At the Stillinger-Weber (force field) level, Zn2SeS (P3m1) (P3m1 order with 12% unlike pairs) shows an energy relative to the P3m1 ordering with 25% unlike pairs of -1.082 meV/atom.